{"formula": "TaSiB2", "sg": "R-3m", "xc": "PBEsol", "unit cell volume (hexagonal axes) [Å³]": 131.8, "number of atoms in the cell": 12}
{"formula": "Ti4NbC4N", "sg": "C2/m", "xc": "r²SCAN", "unit cell volume [Å³]": 204.8, "number of formula units Z": 2, "volume per atom [Å³]": 10.24}
{"formula": "Ba3Lu2O5Te", "sg": "P4/mmm", "xc": "r²SCAN", "unit cell volume [Å³]": 225.1, "number of atoms in the cell": 11}
{"formula": "Sr2AgSi", "sg": "Amm2", "xc": "PBEsol", "unit cell volume (Z = 2) [Å³]": 232.8}